DFT results

With r2SCAN meta-GGA, we obtain for the (116) facet of tetragonal ordered Hf₀.₅Ti₀.₅Ga₂ (I4̄m2, no. 119) (remark: on (116), next to Ga, Hf and Ti) an Ea(N₂(g) dissociative adsorption, r2SCAN) of 0.09 eV, an energy barrier for N₂ dissociation from the molecularly adsorbed state (r²SCAN) of 0.99 eV, an energy of the N₂ dissociation transition state with the r2SCAN functional of 0.06 eV and a r2SCAN dissociative adsorption energy of N₂ (adjacent fragments) of -2.65 eV.